Calculated properties

With r2SCAN+rVV10, we obtain for LaMoN3 [C2/c] (partner: Cu(001), face: (2 2 -1)) a r2SCAN+rVV10 work of adhesion W$_{ad}$ with Cu(001) of 1.95 J/m2, a r2SCAN+rVV10 wetting ratio with Cu(001) of 0.48 and an excess energy per unit area of the interface with copper (001) at the r²SCAN+rVV10 level of 1.36 J/m2.